Calculated properties

When FePd6Te (No. 123) is calculated with DFT (r2SCAN), the Drude plasma energy ħΩ_p is 3.35 eV, the √⟨v_F²⟩ is 2.80 ×10⁵ m/s, the product of resistivity and mean free path is 14.8 ×10⁻¹⁶ Ω m², the minimum plasma frequency is 3.02 eV, the max. plasma freq. is 3.51 eV and the product of resistivity and electron mean free path along the most favourable axis is 13.6 ×10⁻¹⁶ Ω m². We ran DFT (r2SCAN) on CuNiPtSn (No. 216) and found that its volume-normalized absorption cross section of a small nanosphere in water (400–700 nm) is 24 μm²/μm³ and its volume-normalized absorption cross section of a small nanosphere in water (700–1350 nm) is 7.3 μm²/μm³. When CdGeO3 (No. 167) is calculated with DFT (r2SCAN), the heat of formation is -1.59 eV atom⁻¹. When a manganese atom occupying a vanadium lattice site (Mn_V) in CNVZr (No. 166) (1 out of 8) is calculated with AM05, the density of states N(E) averaged over approximately E_F ± 0.4 eV is 0.430 states/eV per atom, the degree of spin polarisation around E_F is -1.81 %, the net spin magnetic moment per cell is 0.426 μB and the highest spin moment of any atom is 0.344 μB. We ran hybrid DFT (HSE06) on AsCr (No. 62) and found that its heat of formation is -0.41 eV atom⁻¹. When GaGe2Ir (No. 63) is calculated with DFT (r2SCAN), the bulk modulus B is 140 GPa. When AuBaGa (No. 198) is calculated with DFT (r2SCAN), the electron–phonon coupling constant λ is 0.19, the partial λ of the lowest three phonon branches relative to λ_tot is 16 %, the SC transition temperature (Tc) is 0.00 K, the T_c (anisotropic) is 0.00 K, the electronic specific heat coefficient γ including electron-phonon enhancement is 1.9 mJ/(K² mol of formula units) and the total DOS at the Fermi level (both spins) is 0.22 per eV per atom. We ran DFT (r2SCAN) on CuGaLaNi (No. 160) (+1.5% [1-100] uniaxial strain) and found that its length of lattice vector c is 14.65 Å, its density ρ is 7.229 g cm⁻³, its average nearest-neighbor distance is 2.547 Å, its d_min(Ga–first shell) is 2.444 Å, its maximum distance from Ga to its first-shell neighbors is 2.553 Å and its mean lateral strain ε_lat is -0.496 %.